Simulation summary

We ran GGA-PBEsol on AgInS2 (P3m1) and found that its entropy at 298.15 K is 153.64 J/(mol K).

We ran GGA-PBEsol on Hf2MoRu (P4/mmm) and found that its entropy at 298.15 K is 145.68 J/(mol K).